Within r2SCAN, Sr2La2In3 [R-3m] is found to have an energy above hull of 83 meV/atom, a cohesive energy of 3.14 eV/atom, a states at Fermi level of 0.77 per eV per atom, an unenhanced Sommerfeld coefficient of 12.81 mJ/(mol K²) and a density of 5.28 g/cm³.